DFT results

## K₂ZnSb(SH)S₃ in #2, sulfur-site bromine, 2i site at (0.01, 0.8, 0.29)
r²SCAN with HSE06 band edges results
ZPL position for hole capture by a center of charge 0: 1.99 eV
reorganization energy for hole capture by the q = 0 defect: 0.93 eV
mean energy of the phonons coupled to hole capture by a centre of charge 0: 19 meV
HR factor S, lower limit (h⁺ capture, charge state 0): 49.0
classical barrier height Eb for nonradiative h⁺ capture at q = 0: 0.30 eV
free-to-bound emission peak (radiative hole capture, initial q = 0): 1.06 eV

## Ru₂IrNi₂Al₅ in #99
r²SCAN-L results
density of electronic states g(E) within roughly 0.2 eV on either side of the Fermi level: 0.412 states/eV per atom